Computed values

[PBEsol on HSE06 bands] rutile GeO2, holes: charge-carrier drift mobility μ at a temperature of 300 K = 38 cm²/(V s), μw (300 K) = 58 cm²/(V s), diffusion coefficient D at 300 K = 0.98 cm²/s, transport relaxation time τ at 300 K = 29 fs, percent of resistivity from LA and TA phonons (rounded to the nearest 5%) = 5, conductivity effective mass at 300 K = 1.4 m_0
[PBEsol on HSE06 bands + SOC] tetragonal CdAs2 (space group I4_122), conduction electrons: charge-carrier drift mobility μ at a temperature of 300 K = 400 cm²/(V s), μw (300 K) = 65 cm²/(V s), diffusion coefficient D at 300 K = 10 cm²/s, transport relaxation time τ at 300 K = 52 fs, percent of resistivity from LA and TA phonons (rounded to the nearest 5%) = 10, conductivity effective mass at 300 K = 0.23 m_0
[PBEsol on HSE06 bands] 3R-WS2, holes (remark: The mobility isn't shown to be converged with the carriers' mesh of wavevectors): a-axis drift mobility (300 K) = 660 cm²/(V s), drift mobility μc along c at T = 300 K = 330 cm²/(V s)